Mo5Nb3 in P4/mmm by PET-OMAD-S (machine-learned potential) => cell volume 128.5 Å³, number of atoms in the cell 8
ZrVC in P2$_{1}$/m, monoclinic by DFT (PBEsol) => cell volume (Z = 2) 82.97 Å³
SnSi2CGe2 in P3m1 by MACE-MPA-0 (machine-learned potential) => cell volume (6 atoms) 119.7 Å³
CaC4O4 in I41/amd by BEEF-vdW => cell volume 508.4 Å³, number of atoms in the cell 36
PuSi$_{3}$ in P4/mmm, tetragonal by DFT (r2SCAN) => cell volume 65.09 Å³, number of atoms in the cell 4, volume per atom 16.27 Å³
MoPdSe$_{4}$ in P2$_{1}$/c, monoclinic by DFT (r2SCAN) => cell volume (12 atoms) 235.6 Å³
zinc-blende BSb by r2SCAN+D3(BJ)-ATM => cell volume (Z = 4) 143.1 Å³
TlPbGeCl5 in C2/c by r2SCAN+rVV10 => cell volume (Z = 4) 993.3 Å³
PdO in F$\bar{4}$3m, cubic by DFT (PBE) => cell volume 117.2 Å³, number of formula units Z 4, volume per atom 14.65 Å³
Ti3C in Immm by DFT (PBEsol) => cell volume (Z = 2) 113.7 Å³
ZrO$_{2}$ in Pnma, orthorhombic by DFT (r2SCAN) => cell volume (12 atoms) 141.8 Å³
YAuSb$_{2}$ in P4/nmm, tetragonal by DFT (r2SCAN) => cell volume 193.9 Å³, number of formula units Z 2
AgI$_{2}$O$_{5}$F in Pc, monoclinic by DFT (r2SCAN) => cell volume (Z = 2) 299.5 Å³
Cd$_{2}$HgBeS$_{4}$ in Pmm2, orthorhombic by DFT (r2SCAN) => cell volume (8 atoms) 178.0 Å³
Rb$_{2}$SnTe$_{5}$ in I4/mcm, tetragonal by r2SCAN+rVV10 => cell volume (Z = 4) 1168 Å³, volume per atom 36.50 Å³
MgYPdRh in F$\bar{4}$3m, cubic by DFT (LDA) => cell volume (Z = 4) 273.9 Å³
Ca3Sn in P63/m by r2SCAN+D3(BJ) => cell volume (Z = 2) 245.4 Å³
Ta$_{2}$O$_{5}$ in Pmm2, orthorhombic by SevenNet-0 (machine-learned potential) (remark: doubtful) => cell volume 178.6 Å³, number of atoms in the cell 14
RbGeH$_{3}$ in R3m, rhombohedral by PET-OMAD-S (machine-learned potential) => cell volume (hexagonal axes) 263.5 Å³, number of atoms in the cell 15
SnHfSiO6 in P2 by DFT (LDA) => cell volume 176.1 Å³, number of atoms in the cell 9, volume per atom 19.56 Å³
C4H4F3LiO6S in P21/c by r2SCAN+rVV10 => cell volume (76 atoms) 814.7 Å³, volume per atom 10.72 Å³
La$_{3}$Ga$_{4}$ in Immm, orthorhombic by DFT (r2SCAN) => cell volume (Z = 2) 368.8 Å³
Ba$_{3}$Ta$_{2}$CrO$_{9}$ in P$\bar{3}$m1, trigonal by r2SCAN+rVV10 => cell volume 197.4 Å³, number of formula units Z 1
V12O29 in C2/m by DFT (r2SCAN) => cell volume 995.5 Å³, number of atoms in the cell 82